Compound & Symmetry & Theory & Remark & Result \\
\hline
RbTlI3Br & I4mm & r²SCAN, of the electrons alone & - & refractive index 2.147 \\
Sn2CuIn & P-6m2 & revPBE & doubtful & mean Fermi velocity 10.34 10⁵ m/s \\